[DFT-LDA] Ga5Al3N3As5 (P3m1): volume of the unit cell = 281.1 Å³, number of formula units Z = 1, volume per atom = 17.57 Å³
[r2SCAN meta-GGA] RhCoBr6 (R-3, #148): unit-cell volume (hexagonal axes) = 586.8 Å³, number of formula units Z = 3
[MACE-MPA-0 (machine-learned potential)] TiTeSe4O12 (P-1, #2): cell volume V (Z = 1) = 290.7 Å³
[r²SCAN+rVV10] Y7CaSi8Te24 (R3, #146): cell volume (hexagonal axes) = 4037 Å³, number of atoms in the cell = 120
[PBE+D3(BJ)] spinel dimagnesium silicate: cell volume V = 535.5 Å³, number of formula units Z = 8
[r2SCAN meta-GGA] CoBi2O6 (P-31m): unit cell volume (9 atoms) = 113.3 Å³
[r2SCAN meta-GGA] Pt2ScY (P4/mmm, #123): volume of the unit cell = 77.52 Å³, number of atoms in the cell = 4
[r2SCAN meta-GGA] InCdPd10 (C2/m, #12): unit cell volume (Z = 2) = 373.3 Å³, volume per atom = 15.55 Å³
[r²SCAN+SOC] CuCaSb (P63/mmc, #194): cell volume = 140.1 Å³, number of atoms in the cell = 6, volume per atom = 23.35 Å³
[r2SCAN meta-GGA] BiRhHo (P-62m, #189): cell volume V (Z = 3) = 196.9 Å³
[DFT (PBEsol)] Sc2SiO5 (Cmc21): unit-cell volume = 363.9 Å³, number of atoms in the cell = 32
[DFT (PBEsol)] Ge5Si (P3m1, #156): unit cell volume (6 atoms) = 134.7 Å³
[PET-OMat-S (machine-learned potential)] NiPdPtFe (Pmmm, #47): unit cell volume (Z = 1) = 54.36 Å³, volume per atom = 13.59 Å³
[DFT (PBEsol)] In2PAs (F-43m): unit-cell volume = 1714 Å³, number of formula units Z = 16
[HSE06 hybrid DFT] La2Mg2Sb2N (I4/mmm, #139): volume of the conventional unit cell = 334.9 Å³, number of formula units Z = 2
[PET-OMat-S (machine-learned potential)] PdBaSi (P213, #198): cell volume = 310.5 Å³, number of formula units Z = 4
[DFT (PBEsol)] KAgCl2 (P4/mmm): volume of the unit cell (4 atoms) = 97.17 Å³, volume per atom = 24.29 Å³
[r2SCAN meta-GGA] YRhIn (P-62m): unit-cell volume (Z = 3) = 190.6 Å³, volume per atom = 21.17 Å³
[DFT (PBEsol)] VInBa2O6 (P4/mmm, #123): conventional cell volume (Z = 1) = 134.0 Å³
[r²SCAN+SOC] SnGePAs (R3m, #160): unit-cell volume (hexagonal axes) = 299.6 Å³, number of formula units Z = 3
[PET-OMAD-S (machine-learned potential)] AgAu (R-3m, #166): conventional cell volume (hexagonal axes, Z = 3) = 100.5 Å³
[PET-OMat-S+D3(BJ) (machine-learned potential)] Ag2CuLiCl4 (Amm2, #38): unit-cell volume (Z = 2) = 356.0 Å³, volume per atom = 22.25 Å³
[r²SCAN+D4] 1T-silicon ditelluride: cell volume V (Z = 1) = 84.26 Å³, volume per atom = 28.09 Å³
[SevenNet-l3i5 (machine-learned potential)] Cd8S3Se5 (R3m): volume of the unit cell (hexagonal axes) = 1367 Å³, number of formula units Z = 3
[PET-OMAD-S (machine-learned potential)] B2 ScAg (Pm-3m): conventional cell volume = 38.63 Å³, number of atoms in the cell = 2
[SevenNet-0 (machine-learned potential)] cubic rubidium nickel trifluoride (Pm-3m, #221): volume of the unit cell = 70.86 Å³, number of atoms in the cell = 5
[vdW-DF-cx] tin(II) oxide (SnO) (Pmn21, #31) (remark: doubtful: it relaxed to a cell whose proportions differ from the given one's by over 8%): unit-cell volume (4 atoms) = 70.71 Å³
[r2SCAN meta-GGA] Y3BiN2 (I4/mmm): volume of the unit cell = 246.6 Å³, number of atoms in the cell = 12, volume per atom = 20.55 Å³
[PET-OMAD-S (machine-learned potential)] Li2Cs3I5 (Imm2, #44): unit cell volume = 795.7 Å³, number of atoms in the cell = 20
[r2SCAN meta-GGA] CsRbBi2O4 (C2): unit cell volume (16 atoms) = 369.8 Å³, volume per atom = 23.11 Å³
[HSE06 hybrid DFT] Al5InAs4P2 (P3m1, #156): volume of the unit cell (12 atoms) = 274.7 Å³
[r2SCAN meta-GGA] Ru5Mn (Cm, #8): unit cell volume = 161.5 Å³, number of atoms in the cell = 12